## WMo8 (space group I4/mmm, No. 139), (100)-plane biaxial strain: +2.4%
PBEsol results
lowest optical-branch frequency at the BZ center (negative for an imaginary mode): 116.4 cm^-1